Computed values

tetragonal yttrium pyrogermanate by r2SCAN (remark: signs depend on the cell's orientation) -> electrons' part of the Pockels coefficient (r41) 0.00 pm/V
La$_6$Al$_2$GeS$_{14}$ (P3, trigonal) by r2SCAN (remark: signs depend on the cell's orientation) -> electrons' part of the Pockels coefficient (r33) 0.31 pm/V, electrons' part of the Pockels coefficient (r11) -0.18 pm/V, electrons' part of the Pockels coefficient (r22) -0.15 pm/V, electrons' part of the Pockels coefficient (r13) -0.27 pm/V, electrons' part of the Pockels coefficient (r51) -0.28 pm/V, electrons' part of the Pockels coefficient (r41) 0.00 pm/V
ZnIn$_3$AsTe$_4$ (P1, triclinic) by r²SCAN and r²SCAN+rVV10 (remark: signs depend on the cell's orientation) -> electrons' part of the Pockels coefficient (r53) -4.19 pm/V, electrons' part of the Pockels coefficient (r31) -4.24 pm/V, electrons' part of the Pockels coefficient (r62) 3.85 pm/V, electrons' part of the Pockels coefficient (r21) 3.83 pm/V, electrons' part of the Pockels coefficient (r63) -3.02 pm/V, electrons' part of the Pockels coefficient (r41) -3.05 pm/V
Ag$_2$GaAlS$_4$ (I-4, tetragonal) by r2SCAN (remark: signs depend on the cell's orientation) -> electrons' part of the Pockels coefficient (r41) -1.10 pm/V, electrons' part of the Pockels coefficient (r63) -1.03 pm/V, electrons' part of the Pockels coefficient (r51) 0.57 pm/V, electrons' part of the Pockels coefficient (r13) 0.54 pm/V
melilite-type dicalcium magnesium disilicate by r2SCAN (remark: signs depend on the cell's orientation) -> electrons' part of the Pockels coefficient (r41) -0.04 pm/V, electrons' part of the Pockels coefficient (r63) -0.04 pm/V
Sr$_6$Y$_2$Al$_4$O$_{15}$ (C2, monoclinic) by r2SCAN (remark: signs depend on the cell's orientation) -> electrons' part of the Pockels coefficient (r22) 0.21 pm/V, electrons' part of the Pockels coefficient (r41) 0.00 pm/V, electrons' part of the Pockels coefficient (r32) -0.08 pm/V, electrons' part of the Pockels coefficient (r61) 0.01 pm/V, electrons' part of the Pockels coefficient (r12) 0.01 pm/V, electrons' part of the Pockels coefficient (r52) 0.00 pm/V
Y(HCO2)3 (R3m) by r2SCAN (remark: signs depend on the cell's orientation) -> electrons' part of the Pockels coefficient (r22) -0.95 pm/V, electrons' part of the Pockels coefficient (r51) 0.08 pm/V, electrons' part of the Pockels coefficient (r33) 0.27 pm/V, electrons' part of the Pockels coefficient (r13) 0.07 pm/V
AlTaO4 (Pnc2) by r2SCAN (remark: signs depend on the cell's orientation) -> electrons' part of the Pockels coefficient (r33) 0.57 pm/V, electrons' part of the Pockels coefficient (r51) 0.08 pm/V, electrons' part of the Pockels coefficient (r13) 0.08 pm/V, electrons' part of the Pockels coefficient (r42) -0.34 pm/V, electrons' part of the Pockels coefficient (r23) -0.32 pm/V
Ag4(SO4)Te (P213) by r2SCAN (remark: signs depend on the cell's orientation) -> electrons' part of the Pockels coefficient (r41) 1.55 pm/V
barium zincate (Pna2$_1$, orthorhombic) by r2SCAN (remark: signs depend on the cell's orientation) -> electrons' part of the Pockels coefficient (r33) -1.83 pm/V, electrons' part of the Pockels coefficient (r23) 0.92 pm/V, electrons' part of the Pockels coefficient (r13) 1.28 pm/V, electrons' part of the Pockels coefficient (r51) 1.38 pm/V, electrons' part of the Pockels coefficient (r42) 0.92 pm/V
boron carbide (Cm, monoclinic) by r2SCAN (remark: signs depend on the cell's orientation) -> electrons' part of the Pockels coefficient (r11) 0.14 pm/V, electrons' part of the Pockels coefficient (r42) 0.02 pm/V, electrons' part of the Pockels coefficient (r23) 0.02 pm/V, electrons' part of the Pockels coefficient (r13) 0.02 pm/V, electrons' part of the Pockels coefficient (r33) 0.23 pm/V, electrons' part of the Pockels coefficient (r62) -0.02 pm/V
magnesium carbonate (P321, trigonal) by r2SCAN (remark: signs depend on the cell's orientation) -> electrons' part of the Pockels coefficient (r11) -0.30 pm/V, electrons' part of the Pockels coefficient (r41) 0.00 pm/V
Ca$_2$GaRhO$_5$ (Cmc2$_1$, orthorhombic) by r2SCAN (remark: signs depend on the cell's orientation) -> electrons' part of the Pockels coefficient (r33) -0.55 pm/V, electrons' part of the Pockels coefficient (r42) -0.46 pm/V, electrons' part of the Pockels coefficient (r51) 0.39 pm/V, electrons' part of the Pockels coefficient (r13) 0.29 pm/V, electrons' part of the Pockels coefficient (r23) -0.38 pm/V
Li2CdSiO4 (Pmn21) by r2SCAN (remark: signs depend on the cell's orientation) -> electrons' part of the Pockels coefficient (r33) 0.18 pm/V, electrons' part of the Pockels coefficient (r23) -0.16 pm/V, electrons' part of the Pockels coefficient (r13) 0.16 pm/V, electrons' part of the Pockels coefficient (r42) -0.15 pm/V, electrons' part of the Pockels coefficient (r51) 0.16 pm/V
CaHAsO$_4$·2H$_2$O (Cc, monoclinic) by r²SCAN and r²SCAN+rVV10 (remark: signs depend on the cell's orientation) -> electrons' part of the Pockels coefficient (r33) -0.46 pm/V, electrons' part of the Pockels coefficient (r13) 0.31 pm/V, electrons' part of the Pockels coefficient (r51) 0.32 pm/V, electrons' part of the Pockels coefficient (r42) -0.22 pm/V, electrons' part of the Pockels coefficient (r62) 0.07 pm/V, electrons' part of the Pockels coefficient (r31) -0.04 pm/V
Cu$_3$POSe$_3$ (Cm, monoclinic) by r2SCAN (remark: signs depend on the cell's orientation) -> electrons' part of the Pockels coefficient (r31) -5.25 pm/V, electrons' part of the Pockels coefficient (r53) -5.58 pm/V, electrons' part of the Pockels coefficient (r11) -3.57 pm/V, electrons' part of the Pockels coefficient (r23) -1.04 pm/V, electrons' part of the Pockels coefficient (r42) -1.32 pm/V, electrons' part of the Pockels coefficient (r13) -0.78 pm/V
BaSn$_3$O$_4$ (P-62c, hexagonal) by r2SCAN (remark: signs depend on the cell's orientation) -> electrons' part of the Pockels coefficient (r11) 0.21 pm/V
SrMg$_2$V$_2$O$_8$ (I4$_1$cd, tetragonal) by r2SCAN (remark: signs depend on the cell's orientation) -> electrons' part of the Pockels coefficient (r33) 0.16 pm/V, electrons' part of the Pockels coefficient (r13) 0.05 pm/V, electrons' part of the Pockels coefficient (r51) 0.06 pm/V
Ti$_2$Pt$_2$InSb (I-42d, tetragonal) by r2SCAN (remark: signs depend on the cell's orientation) -> electrons' part of the Pockels coefficient (r41) 0.47 pm/V, electrons' part of the Pockels coefficient (r63) 0.47 pm/V
ordered Mg$_{0.5}$Hg$_{0.5}$Se (Cm, monoclinic) by r²SCAN and r²SCAN+rVV10 (remark: signs depend on the cell's orientation) -> electrons' part of the Pockels coefficient (r11) 4.31 pm/V, electrons' part of the Pockels coefficient (r42) -3.15 pm/V, electrons' part of the Pockels coefficient (r23) -2.90 pm/V, electrons' part of the Pockels coefficient (r31) -2.33 pm/V, electrons' part of the Pockels coefficient (r62) -2.40 pm/V, electrons' part of the Pockels coefficient (r21) -2.22 pm/V
CaAu2SnSe4 (I222) by r²SCAN and r²SCAN+rVV10 (remark: signs depend on the cell's orientation) -> electrons' part of the Pockels coefficient (r52) -1.00 pm/V, electrons' part of the Pockels coefficient (r63) -1.17 pm/V, electrons' part of the Pockels coefficient (r41) -1.39 pm/V
RbAlSiO4 (Pna21) by r2SCAN (remark: signs depend on the cell's orientation) -> electrons' part of the Pockels coefficient (r23) -0.31 pm/V, electrons' part of the Pockels coefficient (r42) -0.31 pm/V, electrons' part of the Pockels coefficient (r13) 0.00 pm/V, electrons' part of the Pockels coefficient (r33) 0.18 pm/V, electrons' part of the Pockels coefficient (r51) 0.00 pm/V
CsAs$_4$F$_{13}$ (I-4, tetragonal) by r2SCAN (remark: signs depend on the cell's orientation) -> electrons' part of the Pockels coefficient (r63) -0.25 pm/V, electrons' part of the Pockels coefficient (r13) -0.46 pm/V, electrons' part of the Pockels coefficient (r51) -0.44 pm/V, electrons' part of the Pockels coefficient (r41) -0.25 pm/V
monoclinic gallium(III) sulfide (Cc, monoclinic) by r2SCAN (remark: signs depend on the cell's orientation) -> electrons' part of the Pockels coefficient (r33) 2.42 pm/V, electrons' part of the Pockels coefficient (r13) -1.10 pm/V, electrons' part of the Pockels coefficient (r51) -1.07 pm/V, electrons' part of the Pockels coefficient (r23) -0.78 pm/V, electrons' part of the Pockels coefficient (r42) -0.76 pm/V, electrons' part of the Pockels coefficient (r31) 0.20 pm/V
InGaN2 (Pmc21) by r2SCAN (remark: signs depend on the cell's orientation) -> electrons' part of the Pockels coefficient (r13) 0.99 pm/V, electrons' part of the Pockels coefficient (r51) 0.97 pm/V, electrons' part of the Pockels coefficient (r33) 0.16 pm/V, electrons' part of the Pockels coefficient (r23) -0.08 pm/V, electrons' part of the Pockels coefficient (r42) -0.08 pm/V